* tetragonal PuMg2H7 (space group P4_12_12, no. 92): r2SCAN shifted to the HSE06 gap long-wavelength refractive index 2.39, electronic contribution to the dielectric constant 5.73, index of refraction n for 589 nm light 2.87, Δn(λ → ∞) 0.034, refractive-index anisotropy at 589 nm 0.013, photon energy at which the direct absorption coefficient reaches 1 μm⁻¹ 2.25 eV